First-principles data

r2SCAN+rVV10 predicts that Cs<sub>2</sub>Cu<sub>2</sub>TiSe<sub>4</sub> (P4<sub>2</sub>/mcm) has a Cs phonon band center of 63 cm⁻¹, a Cu phonon band center of 122 cm⁻¹, a Ti phonon band center of 288 cm⁻¹ and a Se phonon band center of 144 cm⁻¹.

r2SCAN+rVV10 gives Pb<sub>6</sub>MoO<sub>6</sub>(BO<sub>3</sub>)<sub>2</sub> (Cmcm) a Pb phonon band center of 85 cm⁻¹, a Mo phonon band center of 276 cm⁻¹, a B phonon band center of 872 cm⁻¹ and an O phonon band center of 408 cm⁻¹.

r²SCAN gives Sr3B2N4 (Pm-3m) a Sr phonon band center of 124 cm⁻¹, a B phonon band center of 767 cm⁻¹ and a N phonon band center of 471 cm⁻¹.

r²SCAN gives Zn<sub>4</sub>P<sub>6</sub>ON<sub>12</sub> (I-43m) a Zn phonon band center of 174 cm⁻¹, a P phonon band center of 595 cm⁻¹, an O phonon band center of 376 cm⁻¹ and a N phonon band center of 681 cm⁻¹.

r2SCAN+rVV10 predicts that MgIn<sub>2</sub>Te<sub>4</sub> (magnesium indium telluride) (R-3m) has a Mg phonon band center of 198 cm⁻¹, an In phonon band center of 115 cm⁻¹ and a Te phonon band center of 97 cm⁻¹.

r²SCAN gives BaPd(PO<sub>4</sub>)<sub>2</sub> (C2/m) a Ba phonon band center of 88 cm⁻¹, a Pd phonon band center of 270 cm⁻¹, a P phonon band center of 619 cm⁻¹ and an O phonon band center of 508 cm⁻¹.

r²SCAN gives monoclinic aluminum niobate an Al phonon band center of 408 cm⁻¹, a Nb phonon band center of 282 cm⁻¹ and an O phonon band center of 479 cm⁻¹.

r2SCAN+U gives Ba<sub>4</sub>NiSbO<sub>8</sub> (Cmmm) a Ba phonon band center of 112 cm⁻¹, a Ni phonon band center of 244 cm⁻¹, a Sb phonon band center of 239 cm⁻¹ and an O phonon band center of 359 cm⁻¹.

r²SCAN gives GaAsO4 (C2221) a Ga phonon band center of 246 cm⁻¹, an As phonon band center of 334 cm⁻¹ and an O phonon band center of 483 cm⁻¹.

r²SCAN gives La<sub>3</sub>O<sub>3</sub>S (R-3) a La phonon band center of 133 cm⁻¹, an O phonon band center of 333 cm⁻¹ and a S phonon band center of 212 cm⁻¹.

r2SCAN+U gives V2F7 (C2/c) a V phonon band center of 334 cm⁻¹ and a F phonon band center of 305 cm⁻¹.

r2SCAN+rVV10 predicts that Ca<sub>5</sub>TeSe<sub>4</sub> (I4/m) has a Ca phonon band center of 173 cm⁻¹, a Te phonon band center of 107 cm⁻¹ and a Se phonon band center of 125 cm⁻¹.